DFT results

Task: estimate the r²SCAN result for a (110)-oriented eta-carbide W₆Fe₆C surface (half a plane of Fe termination above W₂Fe₃C).
Answer: work function 4.16 eV

Q: What does r²SCAN give for a (0001)-oriented shandite-type Ni₃In₂Se₂ surface (treated as non-magnetic)?
A: The work function is 4.67 eV.

Q: What does r²SCAN give for the (10-10) surface of GdNiP (P63/mmc) (ending in half a plane of Gd over NiP)?
A: The work function is 2.90 eV.

Task: estimate the vdW-DF-C09 result for a nanosheet of rhombohedral Te₂Se (R3m) (4-layer slab) (remark: doubtful).
Answer: work function 5.85 eV